crystal, space group, method, undoped carriers of each sign (300 K) [per cm³], undoped carriers of each sign (600 K) [per cm³], undoped carriers of each sign (900 K) [per cm³]
CaZn2Sb2, P-3m1, HSE06 + spin-orbit coupling, 2.4e+16, 1.3e+18, 7.1e+18